Simulation summary

Formula & Space group & Case & Theory & Remark & Result \\
\hline
monoclinic Ca$_2$Sb$_2$O$_2$Se$_3$ & C2/m & mobile electrons & r2SCAN with spin–orbit coupling & The undoped crystal's own electrons and holes change the coefficient by 10 μV/K or more up to 10¹⁸ per cm³ at 600 K and up to 10¹⁹ at 900 K, and the second set's often at heavier doping and lower temperature too. Those values hang on the gap, and on giving electrons and holes the same relaxation time. r2SCAN usually makes a gap too narrow. HSE06 gives these bands a gap of 0.63 eV & maximum S²σ/τ at 300 K 20 ×10¹⁰ W/(m K² s); maximum S²σ/τ at 600 K 55 ×10¹⁰ W/(m K² s); maximum S²σ/τ at 900 K 84 ×10¹⁰ W/(m K² s) \\
cubic IrRuHfMg & F$\bar{4}$3m & - & r2SCAN meta-GGA & - & Fermi-level density of states 0.57 per eV per atom \\
Ca2CoIr3Ga4 & P-4m2 & - & r2SCAN meta-GGA & - & resistivity–mean free path product along the worst axis 43.2 ×10⁻¹⁶ Ω m² \\
monoclinic PtCuF$_6$ & Cc & - & r2SCAN meta-GGA & - & specific heat c$_v$ at 298 K 0.438 J/g·K \\